Calculations on LiSr3NbO6 in R-3c, rhombohedral with r2SCAN yield a Fröhlich-model mass m* of valence-band holes of 3.2 mₑ and a m_e* (Fröhlich model) of 1.4 mₑ.